{"formula": "Sc(OH)₃ (scandium trihydroxide)", "sg": "R-3", "xc": "HSE", "theoretical band gap [eV]": 7.16}
{"formula": "Na₂Ni(C₃H₂O₃N₃)₄·6H₂O", "sg": "P-1", "xc": "HSE", "theoretical band gap [eV]": 4.80}
{"formula": "BaSr₂Ca₃", "sg": "P4/mmm", "case": "(100) plane strained biaxially by -2%", "xc": "HSE", "theoretical band gap [eV]": 0.00}
{"formula": "Sr₃Si₂As₄", "sg": "C2/c", "xc": "GW (G₀W₀@r²SCAN)", "theoretical band gap [eV]": 1.85}
{"formula": "Sr₃Ge₂O₇", "sg": "I4/mmm", "case": "+3% strain along the [110] axis, no transverse cell relaxation", "xc": "GGA-PBEsol", "theoretical band gap [eV]": 1.31}
{"formula": "L12 TiPt3", "sg": "Pm-3m", "case": "at 4 GPa", "xc": "r²SCAN+rVV10", "theoretical band gap [eV]": 0.00}
{"formula": "MnVCo₆Al₄", "sg": "I4/mmm", "xc": "PBEsol+DMFT", "theoretical band gap [eV]": 0.00}
{"formula": "ScAsS", "sg": "P4/nmm", "xc": "HSE", "theoretical band gap [eV]": 0.00}
{"formula": "MgCd4Zn3S8", "sg": "P3m1", "xc": "HSE", "theoretical band gap [eV]": 2.39}
{"formula": "Ra₂MnThO₆", "sg": "Fm-3m", "xc": "HSE", "theoretical band gap [eV]": 3.76}
{"formula": "Ba₃CaLa₂Cu₆O₁₄", "sg": "Cmm2", "xc": "r²SCAN", "theoretical band gap [eV]": 0.00}
{"formula": "LiHgBi", "sg": "F-43m", "xc": "HSE", "theoretical band gap [eV]": 0.00}
{"formula": "Gd(SeO₃)Br", "sg": "Pnma", "xc": "HSE", "theoretical band gap [eV]": 5.54}
{"formula": "Cs₂CaMgF₆", "sg": "Fm-3m", "xc": "DFT-LDA", "theoretical band gap [eV]": 7.07}
{"formula": "TlGaSSe", "sg": "P3m1", "case": "+2.25% uniaxial strain along [1-100]", "xc": "HSE06+D3", "theoretical band gap [eV]": 0.78}
{"formula": "Cs₂MgGeO₄", "sg": "Pc", "xc": "HSE", "theoretical band gap [eV]": 5.43}